Simulation summary

YCu4Au8 [I4/mmm]; r²SCAN; volume of the unit cell (Z = 2) 432.6 Å³; volume per atom 16.64 Å³
Ba2PuO5(OH) [P1]; r²SCAN+U; unit-cell volume (10 atoms) 160.8 Å³; volume per atom 16.08 Å³
Po3Br [P-1]; r²SCAN+rVV10; unit cell volume (8 atoms) 292.0 Å³
Sr12(O2)13 [P-1]; r²SCAN; unit cell volume 557.5 Å³; number of formula units Z 1